Simulation summary

r2SCAN+rVV10 with HSE06 band edges gives the Nb_Ti defect in Ba4TiSb4 (P4_2/nmc, tetragonal) (remark: further charges may be stable) a zero phonon line (hole capture at charge 0) of 0.88 eV, a relaxation energy (hole capture at charge 0) of 0.18 eV, a mean phonon energy (hole capture at charge 0) of 17 meV and an emission peak if radiative (hole capture at charge 0) of 0.70 eV.
r2SCAN with HSE06 band edges gives the Cr_Li defect in rhombohedral LiNbO3 (R3c, rhombohedral) (remark: further charges may be stable) a zero phonon line (electron capture at charge +3) of 3.14 eV, a relaxation energy (electron capture at charge +3) of 0.99 eV, a mean phonon energy (electron capture at charge +3) of 76 meV, a lower bound on the Huang Rhys factor (electron capture at charge +3) of 13.0, a classical barrier to nonradiative capture (electron capture at charge +3) of 1.17 eV and an emission peak if radiative (electron capture at charge +3) of 2.15 eV.
r2SCAN+rVV10 with HSE06 band edges predicts that interstitial H in SrLaAgSe2S (Cmcm) has a zero phonon line (electron capture at charge 0) of 1.18 eV, a relaxation energy (electron capture at charge 0) of 0.58 eV, a mean phonon energy (electron capture at charge 0) of 37 meV, a lower bound on the Huang Rhys factor (electron capture at charge 0) of 15.9, a classical barrier to nonradiative capture (electron capture at charge 0) of 0.16 eV and an emission peak if radiative (electron capture at charge 0) of 0.60 eV.
r2SCAN with HSE06 band edges gives the Vac_S defect in 10H-ZnS (2a site at (0, 0, 0.28)) a zero phonon line (hole capture at charge +1) of 2.01 eV, a relaxation energy (hole capture at charge +1) of 1.07 eV, a mean phonon energy (hole capture at charge +1) of 19 meV, a lower bound on the Huang Rhys factor (hole capture at charge +1) of 56.4, a classical barrier to nonradiative capture (hole capture at charge +1) of 0.21 eV and an emission peak if radiative (hole capture at charge +1) of 0.94 eV.
r2SCAN with HSE06 band edges gives the Pm_Cd defect in BeCdGe2P4 (I-4, tetragonal) a zero phonon line (hole capture at charge -1) of 1.03 eV, a relaxation energy (hole capture at charge -1) of 0.30 eV, a mean phonon energy (hole capture at charge -1) of 24 meV, a lower bound on the Huang Rhys factor (hole capture at charge -1) of 12.7, a classical barrier to nonradiative capture (hole capture at charge -1) of 0.43 eV and an emission peak if radiative (hole capture at charge -1) of 0.73 eV.
r2SCAN with HSE06 band edges gives Al on Ca's site in CaAlTaO5 (C2/c) a zero phonon line (hole capture at charge 0) of 4.54 eV, a relaxation energy (hole capture at charge 0) of 1.39 eV, a mean phonon energy (hole capture at charge 0) of 59 meV, a lower bound on the Huang Rhys factor (hole capture at charge 0) of 23.4, a classical barrier to nonradiative capture (hole capture at charge 0) of 1.80 eV and an emission peak if radiative (hole capture at charge 0) of 3.15 eV.
r2SCAN+rVV10 with HSE06 band edges gives the Si_B defect in Tl3BSe3 (P2_1/m, monoclinic) a zero phonon line (hole capture at charge 0) of 0.66 eV, a relaxation energy (hole capture at charge 0) of 0.44 eV, a mean phonon energy (hole capture at charge 0) of 19 meV, a lower bound on the Huang Rhys factor (hole capture at charge 0) of 22.6 and a classical barrier to nonradiative capture (hole capture at charge 0) of 0.03 eV.
hybrid DFT (HSE06) predicts that the Fe_i defect in alpha-Si3N4 (remark: further charges may be stable) has a zero phonon line (electron capture at charge +2) of 4.21 eV, a relaxation energy (electron capture at charge +2) of 0.65 eV, a mean phonon energy (electron capture at charge +2) of 79 meV, a classical barrier to nonradiative capture (electron capture at charge +2) of 4.86 eV, an emission peak if radiative (electron capture at charge +2) of 3.56 eV and an emission width at 300 K (electron capture at charge +2) of 0.56 eV.
DD-RSH-CAM predicts that the O_i defect in beta-Lu2Si2O7 has a zero phonon line (hole capture at charge -1) of 4.31 eV and a relaxation energy (hole capture at charge -1) of 4.21 eV.
r2SCAN with HSE06 band edges gives Y vacancy in YOF (Pnma) (remark: further charges may be stable) a zero phonon line (electron capture at charge -2) of 4.51 eV.
r2SCAN with HSE06 band edges predicts that the Co_Hf defect in RbLiHfS3 (Cmcm, orthorhombic) has a zero phonon line (electron capture at charge -1) of 1.27 eV, a relaxation energy (electron capture at charge -1) of 0.75 eV, a mean phonon energy (electron capture at charge -1) of 33 meV, a lower bound on the Huang Rhys factor (electron capture at charge -1) of 23.0, a classical barrier to nonradiative capture (electron capture at charge -1) of 0.09 eV and an emission peak if radiative (electron capture at charge -1) of 0.52 eV.
r2SCAN with HSE06 band edges gives Sm on Rb's site in RbSmMo2O8 (Pbcn) (remark: further charges may be stable) a zero phonon line (hole capture at charge +1) of 4.23 eV, a relaxation energy (hole capture at charge +1) of 0.59 eV, a mean phonon energy (hole capture at charge +1) of 75 meV, a lower bound on the Huang Rhys factor (hole capture at charge +1) of 7.9, a classical barrier to nonradiative capture (hole capture at charge +1) of 5.56 eV and an emission peak if radiative (hole capture at charge +1) of 3.64 eV.
hybrid DFT (HSE06) predicts that the N_O defect in h-YInO3 (4b site (1/3, 2/3, 0.24)) has a zero phonon line (hole capture at charge -1) of 1.93 eV, a relaxation energy (hole capture at charge -1) of 1.20 eV, a mean phonon energy (hole capture at charge -1) of 45 meV, a lower bound on the Huang Rhys factor (hole capture at charge -1) of 26.9, a classical barrier to nonradiative capture (hole capture at charge -1) of 0.11 eV and an emission peak if radiative (hole capture at charge -1) of 0.72 eV.
r2SCAN with HSE06 band edges gives the Sb_Te defect in Sr2MgTeO6 (C2/m, monoclinic) (remark: further charges may be stable) a zero phonon line (electron capture at charge 0) of 3.44 eV, a relaxation energy (electron capture at charge 0) of 1.28 eV, a mean phonon energy (electron capture at charge 0) of 51 meV, a lower bound on the Huang Rhys factor (electron capture at charge 0) of 24.9, a classical barrier to nonradiative capture (electron capture at charge 0) of 0.90 eV and an emission peak if radiative (electron capture at charge 0) of 2.15 eV.
r2SCAN with HSE06 band edges gives Sb on Zr's site in monoclinic ZrO2 (P21/c) a zero phonon line (hole capture at charge -1) of 2.92 eV, a relaxation energy (hole capture at charge -1) of 0.94 eV, a mean phonon energy (hole capture at charge -1) of 64 meV, a lower bound on the Huang Rhys factor (hole capture at charge -1) of 14.6, a classical barrier to nonradiative capture (hole capture at charge -1) of 1.05 eV and an emission peak if radiative (hole capture at charge -1) of 1.98 eV.
r2SCAN with HSE06 band edges predicts that the Zr_La defect in La2Zr2O7 (C2/m, monoclinic) (remark: further charges may be stable) has a zero phonon line (hole capture at charge 0) of 4.85 eV, a relaxation energy (hole capture at charge 0) of 1.06 eV, a mean phonon energy (hole capture at charge 0) of 70 meV, a lower bound on the Huang Rhys factor (hole capture at charge 0) of 15.2, a classical barrier to nonradiative capture (hole capture at charge 0) of 3.39 eV and an emission peak if radiative (hole capture at charge 0) of 3.79 eV.
r2SCAN with HSE06 band edges gives N on S's site in HP2-SiS2 (P21/c) (site 4e at 0.41 0.14 0.58) a zero phonon line (electron capture at charge 0) of 2.57 eV, a relaxation energy (electron capture at charge 0) of 0.63 eV, a mean phonon energy (electron capture at charge 0) of 59 meV, a lower bound on the Huang Rhys factor (electron capture at charge 0) of 10.7, a classical barrier to nonradiative capture (electron capture at charge 0) of 1.49 eV and an emission peak if radiative (electron capture at charge 0) of 1.94 eV.
r2SCAN with HSE06 band edges predicts that the Al_Zr defect in NASICON-type SrZr4(PO4)6 (Wyckoff 6c, x = 0, y = 0, z = 0.15) (remark: further charges may be stable) has a zero phonon line (electron capture at charge 0) of 4.67 eV, a relaxation energy (electron capture at charge 0) of 1.58 eV, a mean phonon energy (electron capture at charge 0) of 84 meV, a classical barrier to nonradiative capture (electron capture at charge 0) of 1.51 eV, an emission peak if radiative (electron capture at charge 0) of 3.09 eV and an emission width at 300 K (electron capture at charge 0) of 0.89 eV.
r2SCAN with HSE06 band edges predicts that the Ni_Sn defect in ordered ZnSn0.5Si0.5N2 (Pmn2_1, orthorhombic) (remark: further charges may be stable) has a zero phonon line (electron capture at charge 0) of 1.41 eV, a relaxation energy (electron capture at charge 0) of 0.25 eV, a mean phonon energy (electron capture at charge 0) of 77 meV, a lower bound on the Huang Rhys factor (electron capture at charge 0) of 3.2, a classical barrier to nonradiative capture (electron capture at charge 0) of 1.38 eV and an emission peak if radiative (electron capture at charge 0) of 1.16 eV.
r2SCAN+rVV10 with HSE06 band edges predicts that the Vac_Hg defect in Mg2HgSe3 (Cc, monoclinic) has a zero phonon line (electron capture at charge -1) of 0.84 eV, a relaxation energy (electron capture at charge -1) of 0.54 eV, a mean phonon energy (electron capture at charge -1) of 27 meV, a lower bound on the Huang Rhys factor (electron capture at charge -1) of 19.9 and a classical barrier to nonradiative capture (electron capture at charge -1) of 0.04 eV.
r2SCAN+rVV10 with HSE06 band edges gives interstitial Cu in MoO3-II (P21/m) (remark: further charges may be stable) a zero phonon line (hole capture at charge +1) of 1.77 eV, a relaxation energy (hole capture at charge +1) of 0.81 eV, an emission peak if radiative (hole capture at charge +1) of 0.95 eV and an emission width at 300 K (hole capture at charge +1) of 0.57 eV.
r2SCAN with HSE06 band edges gives Al on Sc's site in ScAlO3 perovskite (Pnma) (remark: further charges may be stable) a zero phonon line (electron capture at charge +1) of 5.86 eV, a relaxation energy (electron capture at charge +1) of 1.56 eV, a mean phonon energy (electron capture at charge +1) of 65 meV, a lower bound on the Huang Rhys factor (electron capture at charge +1) of 24.1, a classical barrier to nonradiative capture (electron capture at charge +1) of 2.97 eV and an emission peak if radiative (electron capture at charge +1) of 4.30 eV.
r2SCAN with HSE06 band edges predicts that the N_Ga defect in ordered In0.5Ga0.5N (Pmc2_1, orthorhombic) has a zero phonon line (hole capture at charge 0) of 1.18 eV, a relaxation energy (hole capture at charge 0) of 0.34 eV, a mean phonon energy (hole capture at charge 0) of 77 meV, a lower bound on the Huang Rhys factor (hole capture at charge 0) of 4.4, a classical barrier to nonradiative capture (hole capture at charge 0) of 0.53 eV and an emission peak if radiative (hole capture at charge 0) of 0.85 eV.
r2SCAN+rVV10 with HSE06 band edges predicts that Sr on Ag's site in Ag2Al2Te3S (C2) has a zero phonon line (hole capture at charge -1) of 1.75 eV, a relaxation energy (hole capture at charge -1) of 0.68 eV, a mean phonon energy (hole capture at charge -1) of 28 meV, a classical barrier to nonradiative capture (hole capture at charge -1) of 0.42 eV, an emission peak if radiative (hole capture at charge -1) of 1.07 eV and an emission width at 300 K (hole capture at charge -1) of 0.46 eV.